{"formula": "Y6As5Se", "sg": "C2/m, No. 12", "xc": "r2SCAN meta-GGA", "real permittivity ε′ at 633 nm": 10, "imaginary part of the relative permittivity at 633 nm": 6.9}
{"formula": "V2SrO6", "sg": "Pnma, No. 62", "case": "CB electrons", "xc": "HSE06 + SOC", "remark": "The electrons are so heavy that they may hop rather than move in bands, which the calculation assumes", "Seebeck coefficient S at T = 600 K and doping concentration 1e+18 cm⁻³ [uV/K]": -879, "Seebeck coefficient S at T = 600 K and doping concentration 1e+19 cm⁻³ [uV/K]": -680, "Seebeck coefficient S at T = 600 K and doping concentration 1e+20 cm⁻³ [uV/K]": -482, "Seebeck coefficient S at T = 600 K and doping concentration 1e+21 cm⁻³ [uV/K]": -281}
{"formula": "PtBa2O2F2", "sg": "I4/mmm, No. 139", "case": "-1.2% isotropic strain within the (110) plane", "xc": "r2SCAN meta-GGA", "ε⊥ (normal to the (110) plane) [%]": 1.004}
{"formula": "CoGa3(111) on top of SrMg2As2(0001)", "xc": "r²SCAN+rVV10 with HSE06 band edges", "remark": "this method failed a lab check: a barrier's change between two metals on one substrate", "ΦBn [eV]": 0.74, "ΦBp [eV]": 1.11}
{"formula": "half-Heusler RhHfSb", "xc": "HSE06 + SOC", "Seebeck coefficient at zero doping and T = 900 K [uV/K]": 244}
{"formula": "Co6MnTi", "sg": "P4/mmm, No. 123", "case": "+1.5% isotropic strain within the (001) plane", "xc": "PBEsol+SOC", "remark": "doubtful", "net magnetization [μB/atom]": 0.3}
{"formula": "Mn3SbTe2", "sg": "Cm, No. 8", "case": "wavelength: 633, thickness: 10", "xc": "r2SCAN meta-GGA", "mean absorption cross section per unit volume of a small sphere in water at wavelengths from 400 to 700 nm [μm² per μm³]": 9.8, "mean absorption cross section per unit volume of a small sphere in water at wavelengths from 700 to 1350 nm [μm² per μm³]": 5.1, "average interband ε2 from 800 to 2500 nm": 3.5}
{"formula": "AlAgLa", "sg": "Imm2, No. 44", "xc": "r2SCAN meta-GGA", "ρλ along the worst axis [×10⁻¹⁶ Ω m²]": 33.8}
{"formula": "VScGe", "sg": "P4/nmm, No. 129", "xc": "r2SCAN meta-GGA", "ρλ along the worst axis [×10⁻¹⁶ Ω m²]": 32.5, "spin polarization of the current [%]": 30}
{"formula": "NiAsO3", "sg": "P-31m, No. 162", "case": "temperature: 300", "xc": "HSE06 hybrid DFT", "remark": "without scattering by spins", "lattice contribution to the thermal conductivity at 300 K, maximum over all directions (Boltzmann transport, HSE06) [W m⁻¹ K⁻¹]": 19.07, "Tr(κL)/3 of the isotope-pure crystal at 300 K from the phonon Boltzmann equation with HSE06 [W m⁻¹ K⁻¹]": 17.95, "κL along a at 300 K (HSE06, BTE) [W m⁻¹ K⁻¹]": 19.07, "lattice thermal conductivity along the b axis at 300 K from the Boltzmann transport equation with HSE06 [W m⁻¹ K⁻¹]": 19.07, "HSE06 κph(300 K) along the crystallographic c axis from the Peierls–Boltzmann equation [W m⁻¹ K⁻¹]": 15.27}
{"formula": "amorphous Nb2O5-Ta2O5 (molar ratio 51:49)", "xc": "r²SCAN+rVV10", "remark": "a learned potential made the glass", "Cahill–Pohl κ_min at 300 K [W m⁻¹ K⁻¹]": 0.77, "high-temperature k_min from the Cahill model [W m⁻¹ K⁻¹]": 0.83, "longitudinal wave velocity [km/s]": 4.18, "shear sound velocity [km/s]": 2.37}
{"formula": "amorphous Si68Al21B11 oxide", "xc": "r²SCAN+rVV10", "remark": "a learned potential made the glass", "average Z*(Al) [e]": 2.68, "average Z*(B) [e]": 2.23, "average Z*(O) [e]": -1.61, "average Z*(Si) [e]": 3.18}
{"formula": "KLiAg2Cl4", "sg": "I222", "xc": "r²SCAN+rVV10", "electric field gradient Vzz at K [×10²¹ V/m²]": 0.043, "EFG asymmetry (K)": 0.82, "absolute value of eQV_zz/h at the potassium nucleus [MHz]": 0.063, "highest nuclear quadrupole resonance frequency of potassium [MHz]": 0.035, "electric field gradient Vzz at Li [×10²¹ V/m²]": 0.054, "EFG asymmetry (Li)": 0.46}
{"formula": "epsilon1-Cu3Ge", "case": "+2% isotropic strain within the (010) plane", "xc": "MS1", "density of electronic states g(E) within roughly 0.2 eV on either side of the Fermi level [states/eV per atom]": 0.275}
{"formula": "Ba3EuPa2O9", "sg": "C2", "xc": "r2SCAN meta-GGA", "cell volume per atom [Å^3/atom]": 17}
{"formula": "InB3N4", "sg": "Amm2, No. 38", "case": "+0.75% isotropic strain within the (010) plane", "xc": "GGA-PBEsol", "directionally averaged hole effective mass (harmonic mean) [m0]": 0.566, "strain-induced change in total energy [meV/atom]": 1.397, "average in-plane normal stress (+ tensile, − compressive) [GPa]": 3.266}
{"formula": "Cu3PSe3S", "sg": "Cm", "case": "interstitial S, in the growth that favours it most", "xc": "r²SCAN with HSE06 band edges", "remark": "further charges may be stable", "defect formation energy with EF halfway between the VBM and CBM [eV]": 2.24}
{"formula": "WNbTi2N2", "sg": "P4mm, No. 99", "xc": "PET-MAD-S 1.6 (machine-learned potential)", "minimum optical phonon frequency ω_min at the Γ point (imaginary modes negative) [1/cm]": 84.93}
{"formula": "InI2", "sg": "Pnna, No. 52", "xc": "r2SCAN meta-GGA", "bandgap (r2SCAN, SOC not included) [eV]": 1.79}
{"formula": "Ta3WZr2", "sg": "R-3m, No. 166", "xc": "vdW-DF2", "cell volume per atom [Å^3/atom]": 21}
{"formula": "PtB2S4O16", "sg": "P-1, No. 2", "xc": "r²SCAN+rVV10", "single-crystal elastic constant C11 [GPa]": 29.0, "single-crystal elastic constant C12 [GPa]": 10.2, "single-crystal elastic constant C13 [GPa]": 18.1, "single-crystal elastic constant C22 [GPa]": 88.8, "single-crystal elastic constant C23 [GPa]": 36.3, "single-crystal elastic constant C33 [GPa]": 73.4}
{"formula": "Sc2MgSiSe6", "sg": "R-3, No. 148", "xc": "DFT-LDA", "cell volume per atom [Å^3/atom]": 22}
{"formula": "CrPS4(111)", "sg": "C2/m, No. 12", "case": "outermost layer S, subsurface S and Cr", "xc": "r²SCAN+rVV10", "S surface-atom displacement along the outward normal, referenced to the slab center [Å]": -0.06}
{"formula": "Sr3MoN4", "sg": "C2/c", "xc": "r²SCAN shifted to the HSE06 gap", "direct absorption edge (α = 1 μm⁻¹) [eV]": 3.19, "calculated absorption edge offset above Eg [eV]": 0.18, "direct absorption edge (α = 10 μm⁻¹) [eV]": 3.72, "optical absorption coefficient for vertical transitions at a wavelength of 589 nm [per μm]": 0.00, "ideal solar conversion efficiency of a 0.5 micron thick PV cell without phonon-assisted absorption [%]": 2.9}